Computed values

Within r²SCAN+U, the copper cobalt aluminum oxide CuCoAlO4 in P4_122, no. 91 (at a temperature of 600 K) is found to have a phonon frequency below which 50% of the heat is carried of 83 cm⁻¹ and a phonon frequency below which 90% of the heat is carried of 146 cm⁻¹. TiGeTe6 in C2/m, no. 12 (at a temperature of 600 K) was studied in r²SCAN+rVV10, where its phonon frequency below which 50% of the heat is carried equals 32 cm⁻¹ and its phonon frequency below which 90% of the heat is carried equals 87 cm⁻¹. Within r²SCAN+U, FeOF in P42/m (at 600 K) is found to have a phonon frequency below which 50% of the heat is carried of 103 cm⁻¹ and a phonon frequency below which 90% of the heat is carried of 253 cm⁻¹. Within r²SCAN+U, the aluminum vanadium oxide AlVO3 in P2_1/m, no. 11 (at a temperature of 300 K) is found to have a phonon frequency below which 50% of the heat is carried of 96 cm⁻¹ and a phonon frequency below which 90% of the heat is carried of 265 cm⁻¹. Within r²SCAN, BaVO6As in P2_1/c, no. 14 (at a temperature of 300 K) is found to have a phonon frequency below which 50% of the heat is carried of 41 cm⁻¹ and a phonon frequency below which 90% of the heat is carried of 152 cm⁻¹. the rubidium scandium oxide RbScO2 in R-3m, no. 166 (at a temperature of 300 K) was studied in r²SCAN, where its phonon frequency below which 50% of the heat is carried equals 89 cm⁻¹ and its phonon frequency below which 90% of the heat is carried equals 269 cm⁻¹. Mg2GaO5B in Pbam, no. 55 (at a temperature of 300 K) was studied in r²SCAN, where its phonon frequency below which 50% of the heat is carried equals 107 cm⁻¹ and its phonon frequency below which 90% of the heat is carried equals 275 cm⁻¹. the sodium titanium chloride Na2Ti3Cl8 in C2/m, no. 12 (at a temperature of 300 K) was studied in r²SCAN+U, where its phonon frequency below which 50% of the heat is carried equals 45 cm⁻¹ and its phonon frequency below which 90% of the heat is carried equals 119 cm⁻¹. the rubidium samarium oxide RbSmO2 in R-3m, no. 166 (at a temperature of 600 K) was studied in r²SCAN, where its phonon frequency below which 50% of the heat is carried equals 82 cm⁻¹ and its phonon frequency below which 90% of the heat is carried equals 169 cm⁻¹. the magnesium zinc oxide MgZnO2 in I-42d, no. 122 (at a temperature of 600 K) was studied in r²SCAN, where its phonon frequency below which 50% of the heat is carried equals 73 cm⁻¹ and its phonon frequency below which 90% of the heat is carried equals 190 cm⁻¹. Within r²SCAN, the manganese cobalt germanide MnCoGe in P3m1, no. 156 (at a temperature of 600 K) is found to have a phonon frequency below which 50% of the heat is carried of 75 cm⁻¹ and a phonon frequency below which 90% of the heat is carried of 193 cm⁻¹. Within r²SCAN+rVV10, InCdPSe in R3m, no. 160 (at a temperature of 600 K) is found to have a phonon frequency below which 50% of the heat is carried of 33 cm⁻¹ and a phonon frequency below which 90% of the heat is carried of 82 cm⁻¹. Within r²SCAN+rVV10, the indium aluminum arsenide In2AlAs3 in I-4m2, no. 119 (at a temperature of 600 K) is found to have a phonon frequency below which 50% of the heat is carried of 36 cm⁻¹ and a phonon frequency below which 90% of the heat is carried of 98 cm⁻¹. Within r²SCAN+U, Fe2Ge3O8 in C2/m, no. 12 (at a temperature of 300 K) is found to have a phonon frequency below which 50% of the heat is carried of 70 cm⁻¹ and a phonon frequency below which 90% of the heat is carried of 181 cm⁻¹. Al2SbTe4 in P4/nnc, no. 126 (at a temperature of 300 K) was studied in r²SCAN+rVV10, where its phonon frequency below which 50% of the heat is carried equals 23 cm⁻¹ and its phonon frequency below which 90% of the heat is carried equals 98 cm⁻¹. Within r²SCAN, the lanthanum copper oxide La4CuO7 in C2/m, no. 12 (at a temperature of 300 K) is found to have a phonon frequency below which 50% of the heat is carried of 56 cm⁻¹ and a phonon frequency below which 90% of the heat is carried of 195 cm⁻¹. Within r²SCAN, CaTiB2O6 in R-3, no. 148 (at a temperature of 300 K) is found to have a phonon frequency below which 50% of the heat is carried of 103 cm⁻¹ and a phonon frequency below which 90% of the heat is carried of 237 cm⁻¹. ZnCdSi2P4 in I-4, no. 82 (at a temperature of 300 K) was studied in r²SCAN, where its phonon frequency below which 50% of the heat is carried equals 42 cm⁻¹ and its phonon frequency below which 90% of the heat is carried equals 97 cm⁻¹. Within r²SCAN, the zinc manganese selenide Zn3MnSe4 in P-43m, no. 215 (at a temperature of 300 K) is found to have a phonon frequency below which 50% of the heat is carried of 42 cm⁻¹ and a phonon frequency below which 90% of the heat is carried of 97 cm⁻¹. Within r²SCAN+U, the magnesium manganese tin oxide MgMnSnO4 in Imma, no. 74 (at a temperature of 300 K) is found to have a phonon frequency below which 50% of the heat is carried of 62 cm⁻¹ and a phonon frequency below which 90% of the heat is carried of 137 cm⁻¹.